Compound, Space group, Case, Method, Result
Ca2MnGa3, P63/mmc, -, r2SCAN, states at the Fermi level 0.31 per eV per atom
ordered Mg0.4Cd0.2Zn0.4Se, "I-4m2, tetragonal", +3.6% [100] uniaxial strain, r2SCAN, theoretical band gap 2.0 eV
CrF2O8P2V, "P-1, triclinic", at a temperature of 600 K, r²SCAN+U, lattice thermal conductivity within one 100 nm grain (a) 4.5 W/(m K); lattice thermal conductivity within one 100 nm grain (b) 3.2 W/(m K); lattice thermal conductivity within one 100 nm grain (c) 4.6 W/(m K)
Ca2Pt2Zn, "C2/c, monoclinic", -, r2SCAN, resistivity times mean free path along worst axis 35.3 ×10⁻¹⁶ Ω m²